Cu2SiSeS2 in #44, (100) surface plane / RPBE / RPBE-calculated carbon adsorption energy ΔE_C*: 4.00 eV